Computed values

With vdW-DF, we obtain for LaPdNiZn (R3m) a lowest optical phonon at the zone centre (negative if imaginary) of 82.47 cm⁻¹.
Calculations on Zn<sub>7</sub>Ga (Fm-3m) with r2SCAN yield a unscreened plasma energy of free electrons of 11.30 eV, a lowest plasmon of 12.54 eV, a plasmonic quality −ε1/ε2 at 633 nm of 6.5, a sunlight absorbed by an opaque piece of 8 %, a daylight through a 10 nm film of 22 % and a mean interband ε2 from 800 to 2500 nm of 30.
With r2SCAN, we obtain for YRuGa<sub>4</sub> (P2<sub>1</sub>/m) an interband ε2 (0.5 eV) of 72, an interband ε2 (0.75 eV) of 62, an interband ε2 (1 eV) of 42, an interband ε2 (1.25 eV) of 38, an interband ε2 (1.5 eV) of 30 and an interband ε2 (2 eV) of 23.
Calculations on V2O5 (P-1) with r2SCAN yield a mean Bader charge (V) of 2.30 e and a mean Bader charge (O) of -0.92 e.